Calculated properties

Q: What does r2SCAN+U give for SrGaMoO5 (#15)?
A: The formation energy is -2.4 eV/atom.

Q: What does SCAN give for MoCuAl2 (#123) (remark: doubtful: it includes the strain energy of another functional's geometry)?
A: The formation energy is -0.3 eV/atom.

Task: estimate the HSE06 hybrid DFT result for RhPt5 (#12).
Answer: formation energy 0.0 eV/atom

Q: What does HSE06 hybrid DFT give for RbTaF6 (#166)?
A: The formation energy is -3.4 eV/atom.

Q: What does HSE06+D3 give for rhombohedral PrAlO3?
A: The formation energy is -3.5 eV/atom.

Task: estimate the DFT (PBEsol) result for Rh2NiGa3 (#123).
Answer: formation energy -0.6 eV/atom

Task: estimate the r2SCAN+rVV10 result for TaNb3Te8 (P-6m2).
Answer: formation energy -0.5 eV/atom

Task: estimate the r2SCAN+rVV10 result for Ir2WO7 (P21/c).
Answer: formation energy -1.4 eV/atom